Simulation summary

- cubic GaN(110) on top of MgWO4(010): r2SCAN+rVV10 work per unit area to separate the interface into two free surfaces 0.81 J m⁻², shortest nearest-neighbor distance across the interface 2.02 angstrom, interfacial dipole shift 0.64 eV